DFT results

oxide argyrodite BrLi6O5P / DFT-r2SCAN / isochoric heat capacity (50 K) 34 J/(mol K) / isochoric heat capacity (100 K) 88 J/(mol K) / isochoric heat capacity (200 K) 177 J/(mol K) / isochoric heat capacity (298 K) 230 J/(mol K) / isochoric heat capacity (600 K) 291 J/(mol K) / isochoric heat capacity (1000 K) 311 J/(mol K)
CoO8S2 (C2/m) / r²SCAN+U+rVV10 / isochoric heat capacity (50 K) 29 J/(mol K) / isochoric heat capacity (100 K) 67 J/(mol K) / isochoric heat capacity (200 K) 129 J/(mol K) / isochoric heat capacity (298 K) 172 J/(mol K) / isochoric heat capacity (600 K) 234 J/(mol K) / isochoric heat capacity (1000 K) 257 J/(mol K)
As4MgRh6 (P-6m2) / DFT-r2SCAN / isochoric heat capacity (50 K) 77 J/(mol K) / isochoric heat capacity (100 K) 176 J/(mol K) / isochoric heat capacity (200 K) 242 J/(mol K) / isochoric heat capacity (298 K) 258 J/(mol K) / isochoric heat capacity (600 K) 271 J/(mol K) / isochoric heat capacity (1000 K) 273 J/(mol K)
BaSi4Sr (Pnma) / DFT-r2SCAN / isochoric heat capacity (50 K) 52.8 J/(mol K) / isochoric heat capacity (100 K) 90.6 J/(mol K) / isochoric heat capacity (200 K) 123.0 J/(mol K) / isochoric heat capacity (298 K) 135.6 J/(mol K) / isochoric heat capacity (600 K) 145.8 J/(mol K) / isochoric heat capacity (1000 K) 148.2 J/(mol K)
KCrS2 (R-3m) / DFT-r2SCAN / isochoric heat capacity (50 K) 16.8 J/(mol K) / isochoric heat capacity (100 K) 49.6 J/(mol K) / isochoric heat capacity (200 K) 81.2 J/(mol K) / isochoric heat capacity (298 K) 90.4 J/(mol K) / isochoric heat capacity (600 K) 97.2 J/(mol K) / isochoric heat capacity (1000 K) 98.8 J/(mol K)
BaW2TeO9 (P21) / DFT-r2SCAN / isochoric heat capacity (50 K) 60 J/(mol K) / isochoric heat capacity (100 K) 121 J/(mol K) / isochoric heat capacity (200 K) 199 J/(mol K) / isochoric heat capacity (298 K) 243 J/(mol K) / isochoric heat capacity (600 K) 296 J/(mol K) / isochoric heat capacity (1000 K) 313 J/(mol K)
SnYb2 (P6_3/mmc) / DFT-r2SCAN / isochoric heat capacity (50 K) 47.4 J/(mol K) / isochoric heat capacity (100 K) 65.7 J/(mol K) / isochoric heat capacity (200 K) 72.3 J/(mol K) / isochoric heat capacity (298 K) 73.8 J/(mol K) / isochoric heat capacity (600 K) 74.4 J/(mol K) / isochoric heat capacity (1000 K) 74.7 J/(mol K)
NiCr3(SO4)6 (R3) / r²SCAN+U / isochoric heat capacity (50 K) 78 J/(mol K) / isochoric heat capacity (100 K) 214 J/(mol K) / isochoric heat capacity (200 K) 411 J/(mol K) / isochoric heat capacity (298 K) 537 J/(mol K) / isochoric heat capacity (600 K) 724 J/(mol K) / isochoric heat capacity (1000 K) 796 J/(mol K)
rh-In2O3 / DFT-r2SCAN / isochoric heat capacity (50 K) 15.5 J/(mol K) / isochoric heat capacity (100 K) 42.0 J/(mol K) / isochoric heat capacity (200 K) 80.5 J/(mol K) / isochoric heat capacity (298 K) 99.5 J/(mol K) / isochoric heat capacity (600 K) 117.0 J/(mol K) / isochoric heat capacity (1000 K) 122.0 J/(mol K) [measured: In2O3 (Ia-3): heat capacity 92 J/(mol K) (298.15 K)]
Au3GeSr (P4/nmm) / DFT-r2SCAN / isochoric heat capacity (50 K) 74.5 J/(mol K) / isochoric heat capacity (100 K) 104.5 J/(mol K) / isochoric heat capacity (200 K) 118.5 J/(mol K) / isochoric heat capacity (298 K) 122.0 J/(mol K) / isochoric heat capacity (600 K) 124.0 J/(mol K) / isochoric heat capacity (1000 K) 124.5 J/(mol K)
rhombohedral Sb (R-3m) / r²SCAN+rVV10 / isochoric heat capacity (50 K) 13.1 J/(mol K) / isochoric heat capacity (100 K) 20.6 J/(mol K) / isochoric heat capacity (200 K) 23.7 J/(mol K) / isochoric heat capacity (298 K) 24.4 J/(mol K) / isochoric heat capacity (600 K) 24.8 J/(mol K) / isochoric heat capacity (1000 K) 24.9 J/(mol K) [measured: heat capacity 26 J/(mol K) (mean value, about room temperature to 100 C)]
CF2ScY (P3m1) / DFT-r2SCAN / isochoric heat capacity (50 K) 13.0 J/(mol K) / isochoric heat capacity (100 K) 45.5 J/(mol K) / isochoric heat capacity (200 K) 87.0 J/(mol K) / isochoric heat capacity (298 K) 104.0 J/(mol K) / isochoric heat capacity (600 K) 119.0 J/(mol K) / isochoric heat capacity (1000 K) 122.5 J/(mol K)
C4H6MnN6O3 (P2_1/c) / r²SCAN+rVV10 / isochoric heat capacity (50 K) 66 J/(mol K) / isochoric heat capacity (100 K) 140 J/(mol K) / isochoric heat capacity (200 K) 226 J/(mol K) / isochoric heat capacity (298 K) 280 J/(mol K) / isochoric heat capacity (600 K) 360 J/(mol K) / isochoric heat capacity (1000 K) 412 J/(mol K)
F5O2Sn (C2) / r²SCAN+rVV10 / isochoric heat capacity (50 K) 48.8 J/(mol K) / isochoric heat capacity (100 K) 96.0 J/(mol K) / isochoric heat capacity (200 K) 143.2 J/(mol K) / isochoric heat capacity (298 K) 164.0 J/(mol K) / isochoric heat capacity (600 K) 185.6 J/(mol K) / isochoric heat capacity (1000 K) 192.8 J/(mol K)
Ba5O13P3 (P6_3/m) / DFT-r2SCAN / isochoric heat capacity (50 K) 118 J/(mol K) / isochoric heat capacity (100 K) 220 J/(mol K) / isochoric heat capacity (200 K) 323 J/(mol K) / isochoric heat capacity (298 K) 384 J/(mol K) / isochoric heat capacity (600 K) 470 J/(mol K) / isochoric heat capacity (1000 K) 502 J/(mol K)
CoO4V (Cmcm) / r²SCAN+U / isochoric heat capacity (50 K) 7.2 J/(mol K) / isochoric heat capacity (100 K) 30.0 J/(mol K) / isochoric heat capacity (200 K) 75.0 J/(mol K) / isochoric heat capacity (298 K) 102.0 J/(mol K) / isochoric heat capacity (600 K) 133.2 J/(mol K) / isochoric heat capacity (1000 K) 143.4 J/(mol K)
spinel Co3Se4 (Fd-3m) / DFT-r2SCAN / isochoric heat capacity (50 K) 32.9 J/(mol K) / isochoric heat capacity (100 K) 95.2 J/(mol K) / isochoric heat capacity (200 K) 146.3 J/(mol K) / isochoric heat capacity (298 K) 161.0 J/(mol K) / isochoric heat capacity (600 K) 170.8 J/(mol K) / isochoric heat capacity (1000 K) 173.6 J/(mol K)
TeO2 (C2) / DFT-r2SCAN / isochoric heat capacity (50 K) 14.4 J/(mol K) / isochoric heat capacity (100 K) 29.7 J/(mol K) / isochoric heat capacity (200 K) 48.3 J/(mol K) / isochoric heat capacity (298 K) 58.2 J/(mol K) / isochoric heat capacity (600 K) 69.3 J/(mol K) / isochoric heat capacity (1000 K) 72.9 J/(mol K) [measured: TeO2 (P41212): heat capacity 63.9 J/(mol K) (298 K)]
C3NTi4 (R-3m) / DFT-r2SCAN / isochoric heat capacity (50 K) 4.8 J/(mol K) / isochoric heat capacity (100 K) 33.6 J/(mol K) / isochoric heat capacity (200 K) 97.6 J/(mol K) / isochoric heat capacity (298 K) 137.6 J/(mol K) / isochoric heat capacity (600 K) 180.0 J/(mol K) / isochoric heat capacity (1000 K) 192.0 J/(mol K)
LiScGeO4 (Pnma) / DFT-r2SCAN / isochoric heat capacity (50 K) 14.7 J/(mol K) / isochoric heat capacity (100 K) 49.0 J/(mol K) / isochoric heat capacity (200 K) 101.5 J/(mol K) / isochoric heat capacity (298 K) 129.5 J/(mol K) / isochoric heat capacity (600 K) 160.3 J/(mol K) / isochoric heat capacity (1000 K) 168.7 J/(mol K)
Li3RhH4 (Cmcm) / DFT-r2SCAN / isochoric heat capacity (50 K) 16.0 J/(mol K) / isochoric heat capacity (100 K) 43.2 J/(mol K) / isochoric heat capacity (200 K) 85.6 J/(mol K) / isochoric heat capacity (298 K) 112.0 J/(mol K) / isochoric heat capacity (600 K) 155.2 J/(mol K) / isochoric heat capacity (1000 K) 178.4 J/(mol K)
Ba4O12Ta2W (R3m) / DFT-r2SCAN / isochoric heat capacity (50 K) 91 J/(mol K) / isochoric heat capacity (100 K) 198 J/(mol K) / isochoric heat capacity (200 K) 319 J/(mol K) / isochoric heat capacity (298 K) 380 J/(mol K) / isochoric heat capacity (600 K) 445 J/(mol K) / isochoric heat capacity (1000 K) 462 J/(mol K)
Fe5O8 (C2/m) / r²SCAN+U / isochoric heat capacity (50 K) 25 J/(mol K) / isochoric heat capacity (100 K) 87 J/(mol K) / isochoric heat capacity (200 K) 192 J/(mol K) / isochoric heat capacity (298 K) 247 J/(mol K) / isochoric heat capacity (600 K) 300 J/(mol K) / isochoric heat capacity (1000 K) 316 J/(mol K)
Cu2Na2O11Si4 (P-1) / DFT-r2SCAN / isochoric heat capacity (50 K) 48 J/(mol K) / isochoric heat capacity (100 K) 131 J/(mol K) / isochoric heat capacity (200 K) 251 J/(mol K) / isochoric heat capacity (298 K) 319 J/(mol K) / isochoric heat capacity (600 K) 414 J/(mol K) / isochoric heat capacity (1000 K) 450 J/(mol K)